Calculated properties

Task: estimate the r²SCANh result for InGa2Sb3 (space group Cmc21).
Answer: unit cell volume 732.0 Å³ and number of formula units Z 4

Task: estimate the r²SCAN+D3(BJ) result for Ga2AlB2N5 (space group Cm).
Answer: unit cell volume (Z = 2) 175.0 Å³

Q: What does r²SCAN+rVV10 give for PdBi4 (space group P4/nbm)?
A: The unit cell volume is 277.8 Å³ and the number of formula units Z is 2.

Q: What does HISS+SOC give for Zr3ScAu4 (space group I4mm)?
A: The unit cell volume (16 atoms) is 315.4 Å³ and the volume per atom is 19.71 Å³.

Q: What does MACE-MPA-0 (machine-learned potential) give for Ge2Sc (space group Fmmm) (remark: doubtful: it relaxed to a cell whose proportions differ from the given one's by over 8%)?
A: The unit cell volume is 230.3 Å³ and the number of formula units Z is 4.

Task: estimate the rev-vdW-DF2 result for CaBiBS4 (space group C2/m, No. 12).
Answer: unit cell volume 647.5 Å³ and number of atoms in the cell 28

Q: What does MS2 give for CrAs (space group Pnma)?
A: The unit cell volume is 129.8 Å³, the number of atoms in the cell is 8 and the volume per atom is 16.23 Å³.

Q: What does MACE-MPA-0 (machine-learned potential) give for ScNbCu4Ga2 (space group P4/mmm, No. 123)?
A: The unit cell volume (8 atoms) is 117.1 Å³.

Task: estimate the PET-OMat-S (machine-learned potential) result for CdZnS2 (space group P-4m2, No. 115).
Answer: unit cell volume 184.2 Å³ and number of formula units Z 2

Q: What does DFT (PBEsol) give for ScSF (space group P4/nmm, No. 129)?
A: The unit cell volume (Z = 2) is 80.18 Å³.

Q: What does PET-MAD-S 1.6 (machine-learned potential) give for InGa3PSb3 (space group P3m1)?
A: The unit cell volume is 225.3 Å³ and the number of atoms in the cell is 8.

Task: estimate the DFT (PBEsol) result for BeCd2Te3 (space group Cc, No. 9).
Answer: unit cell volume 706.6 Å³ and number of formula units Z 4

Task: estimate the MACE-MPA-0 (machine-learned potential) result for TiCu2Ni2 (space group I4/mmm, No. 139).
Answer: unit cell volume 125.1 Å³ and number of formula units Z 2

Task: estimate the PET-OMAD-S (machine-learned potential) result for Sc3N2S (space group Immm, No. 71).
Answer: unit cell volume (Z = 2) 156.9 Å³

Q: What does DFT (PBEsol) give for Rb2Au2Zr2PN3 (space group Fmm2, No. 42)?
A: The unit cell volume is 997.8 Å³ and the number of atoms in the cell is 40.

Q: What does DFT (PBEsol) give for LiAgScAlS4 (space group I-4, No. 82)?
A: The unit cell volume is 341.5 Å³ and the number of formula units Z is 2.